Computed values

We ran r²SCAN on Rh$_{2}$Mn$_{3}$Se$_{8}$ (space group C2/m, #12) and found that its energy above hull is 73 meV/atom, its cohesive energy is 3.75 eV/atom and its density is 5.89 g/cm³.

We ran r²SCAN on Sc$_{4}$Au$_{3}$LaO$_{12}$ (space group Im-3, #204) and found that its energy above hull is 0.0 meV/atom, its cohesive energy is 5.72 eV/atom, its density is 7.58 g/cm³ and its formation energy with spin-orbit coupling is -2.518 eV/atom.

We ran r²SCAN+rVV10 on AcCeRb$_{2}$Te$_{4}$ (space group P2/m, #10) and found that its energy above hull is 4 meV/atom, its cohesive energy is 4.19 eV/atom, its density is 5.26 g/cm³ and its formation energy with spin-orbit coupling is -1.702 eV/atom.

When BaMoF6 (space group P-1) is calculated with r²SCAN+U, the energy above hull is 0.0 meV/atom and the density is 4.96 g/cm³.

We ran r²SCAN+rVV10 on CuYBaTe$_{3}$ (space group Cmcm, #63) and found that its energy above hull is 0.0 meV/atom, its cohesive energy is 4.52 eV/atom, its density is 6.03 g/cm³ and its formation energy with spin-orbit coupling is -1.473 eV/atom.

When ReCs$_{2}$I$_{4}$Br$_{2}$ (space group C2/m, #12) is calculated with r²SCAN+rVV10, the energy above hull is 40 meV/atom, the cohesive energy is 3.02 eV/atom, the density is 5.30 g/cm³ and the formation energy with spin-orbit coupling is -0.968 eV/atom.

We ran r²SCAN+rVV10 on GdI$_{2}$Br (space group C2/m, #12) and found that its energy above hull is 18 meV/atom, its cohesive energy is 3.92 eV/atom, its density is 4.93 g/cm³ and its formation energy with spin-orbit coupling is -1.738 eV/atom.

When YCmV$_{2}$O$_{8}$ (space group I-4m2, #119) is calculated with r²SCAN, the energy above hull is 5 meV/atom, the cohesive energy is 6.56 eV/atom, the density is 5.68 g/cm³, the net moment is 7 μB per formula unit and the formation energy with spin-orbit coupling is -3.222 eV/atom.

When MnCdPbCl$_{6}$ (space group P-31c, #163) is calculated with r²SCAN+U+rVV10, the energy above hull is 23 meV/atom, the density is 4.15 g/cm³ and the formation energy with spin-orbit coupling is -1.400 eV/atom.

When Zn2(BO3)Br (space group R-3c) is calculated with r²SCAN, the energy above hull is 23 meV/atom, the cohesive energy is 4.57 eV/atom and the density is 3.38 g/cm³.

When Ba5B4TeO14 (space group P4/mnc) is calculated with r²SCAN, the energy above hull is 0.0 meV/atom, the cohesive energy is 5.95 eV/atom, the density is 5.22 g/cm³ and the formation energy with spin-orbit coupling is -2.743 eV/atom.

When C$_{7}$H$_{6}$CuMo$_{2}$N$_{4}$O$_{7}$ (space group P-1, #2) is calculated with r²SCAN+rVV10, the energy above hull is 199 meV/atom, the cohesive energy is 5.23 eV/atom and the density is 3.13 g/cm³.

When HfCuKF$_{7}$ (space group Cmcm, #63) is calculated with r²SCAN, the energy above hull is 3 meV/atom, the cohesive energy is 4.98 eV/atom, the density is 5.19 g/cm³ and the formation energy with spin-orbit coupling is -3.248 eV/atom.

We ran r²SCAN+rVV10 on Cs4I3Cl (space group Cmmm) and found that its energy above hull is 57 meV/atom, its cohesive energy is 2.98 eV/atom, its density is 3.74 g/cm³ and its formation energy with spin-orbit coupling is -1.870 eV/atom.

When Ba$_{2}$OF$_{2}$ (space group Ibam, #72) is calculated with r²SCAN, the energy above hull is 96 meV/atom, the cohesive energy is 5.25 eV/atom and the density is 4.93 g/cm³.

We ran r²SCAN+U on KSrNpO4 (space group I4mm) and found that its energy above hull is 52 meV/atom and its density is 5.84 g/cm³.

When ULa$_{2}$K$_{3}$Se$_{6}$ (space group C2/m, #12) is calculated with r²SCAN+rVV10, the energy above hull is 1 meV/atom, the cohesive energy is 4.73 eV/atom, the density is 4.88 g/cm³ and the formation energy with spin-orbit coupling is -1.930 eV/atom.

We ran r²SCAN+rVV10 on NaHfVSe4 (space group Cm) and found that its energy above hull is 35 meV/atom, its cohesive energy is 4.68 eV/atom, its density is 5.53 g/cm³ and its formation energy with spin-orbit coupling is -1.311 eV/atom.

We ran r²SCAN on ordered Cs$_{0.5}$K$_{1.5}$CdSn (space group Pm, #6) and found that its energy above hull is 12 meV/atom, its cohesive energy is 1.77 eV/atom, its density is 3.67 g/cm³ and its formation energy with spin-orbit coupling is -0.284 eV/atom.

When AlZnIrHf (space group F-43m, #216) is calculated with r²SCAN, the energy above hull is 76 meV/atom, the cohesive energy is 5.35 eV/atom, the density is 12.29 g/cm³ and the formation energy with spin-orbit coupling is -0.710 eV/atom.

We ran r²SCAN+U on MnBi$_{3}$O$_{6}$ (space group Cmc2$_{1}$, #36) and found that its energy above hull is 75 meV/atom, its density is 8.65 g/cm³ and its formation energy with spin-orbit coupling is -1.326 eV/atom.

We ran r²SCAN+rVV10 on MnBiRbTe$_{3}$ (space group P2$_{1}$/m, #11) and found that its energy above hull is 10 meV/atom, its cohesive energy is 3.08 eV/atom, its density is 5.47 g/cm³ and its formation energy with spin-orbit coupling is -0.640 eV/atom.

We ran r²SCAN on LiZnPO4·H2O (space group Pca21) and found that its energy above hull is 5 meV/atom, its cohesive energy is 4.47 eV/atom and its density is 2.99 g/cm³. As measured, LiZnPO4(H2O) (zeolite ABW type, Pna21) has a density of 2.86 g/cm³ (powder, 298 K, calculated from X-ray cell, X-ray Rietveld refinement).

When GaRbTe$_{2}$ (space group I4/mcm, #140) is calculated with r²SCAN+rVV10, the energy above hull is 0.0 meV/atom, the cohesive energy is 3.06 eV/atom, the density is 5.08 g/cm³ and the formation energy with spin-orbit coupling is -0.840 eV/atom.

We ran r²SCAN+rVV10 on Sc$_{2}$Ag$_{3}$YTe$_{6}$ (space group C2/m, #12) and found that its energy above hull is 65 meV/atom, its cohesive energy is 4.03 eV/atom, its density is 6.45 g/cm³ and its formation energy with spin-orbit coupling is -0.908 eV/atom.

When K2Ni2(SO4)3 (space group P213) is calculated with r²SCAN+U, the energy above hull is 0.0 meV/atom and the density is 3.36 g/cm³.

When Mn2(CO3)3 (space group P1) is calculated with r²SCAN+U, the energy above hull is 70 meV/atom and the density is 2.66 g/cm³.

We ran r²SCAN+rVV10 on TcCaCl$_{6}$ (space group C2/m, #12) and found that its energy above hull is 53 meV/atom, its cohesive energy is 3.74 eV/atom and its density is 2.46 g/cm³.

We ran r²SCAN+rVV10 on C$_{11}$H$_{17}$NO$_{3}$S (space group P-1, #2) and found that its energy above hull is 161 meV/atom, its cohesive energy is 4.53 eV/atom and its density is 1.42 g/cm³.

We ran r²SCAN+U on ZnFeO$_{5}$As (space group P2$_{1}$2$_{1}$2$_{1}$, #19) and found that its energy above hull is 55 meV/atom and its density is 4.50 g/cm³.

We ran r²SCAN on ordered YAgSe$_{1.5}$S$_{0.5}$ (space group Cm, #8) and found that its energy above hull is 11 meV/atom, its cohesive energy is 4.53 eV/atom and its density is 5.75 g/cm³.

When Tm$_{2}$S$_{3}$ (space group R-3c, #167) is calculated with r²SCAN (remark: 4f levels left out), the energy above hull is 14 meV/atom and the density is 5.98 g/cm³. Experiment gives Tm2S3 (phase not stated) a density of 6.27 g/cm³ (pycnometry).